Calculated properties

With HSEsol, we obtain for Cd16Mg8S7Se16Te [Pm] a total magnetic moment of 0.00 μB/formula unit.
With GGA-PBE, we obtain for Fe2NiRh [P4/mmm] (remark: doubtful) a total magnetic moment of 7.51 μB/formula unit.
With r²SCAN, we obtain for CoNi6Pt [P-6m2] a total spin moment of 6.89 μB/formula unit.
Calculations on Li2WO3(TeO3) [P21/c] with r²SCAN+rVV10 yield a total magnetic moment per formula unit of 0.00 μB.
Calculations on NbPt3Si [Cmcm] with r²SCAN yield a total magnetic moment of 0.00 μB per formula unit.
With HSE, we obtain for CsCdI3 [C2/m] a magnetic moment of 0.00 μB/formula unit.
With LDA, we obtain for CoPdRu2 [P4/mmm] (remark: doubtful; another spin order may be lower) a magnetic moment of 1.24 μB per formula unit.
With r²SCAN+rVV10, we obtain for In2S3 [Cc] a magnetic moment of 0.00 μB per formula unit.
With r²SCAN+rVV10, we obtain for PtRb2 [P63/mmc] a total magnetic moment per formula unit of 0.00 μ_B.
Calculations on GaInSb4 [Cmc21] with r²SCAN+rVV10 yield a magnetic moment of 0.00 μB per formula unit.
Calculations on Ba3GaN3 [P63/m] with r²SCAN+rVV10 yield a net magnetisation of 0.00 μB per formula unit.
Calculations on Mg6Se7 [P-3m1] with r²SCAN+rVV10 yield a magnetic moment of 0.00 μB per formula unit.
With r²SCAN+rVV10, we obtain for Cl6CrCsNa [P312] (remark: another spin order may be lower) a total magnetic moment per formula unit of 2.00 μB.
With r²SCAN, we obtain for C2La3Ni2 [I-4m2] a total magnetic moment per formula unit of 0.00 μ_B.
With r²SCAN, we obtain for Ge2PaTh2 [P4/mbm] a total magnetic moment of 0.00 μB/formula unit.
Calculations on Ca2CoPt3 [C2/m] with HSE yield a magnetic moment per formula unit of 0.00 μB.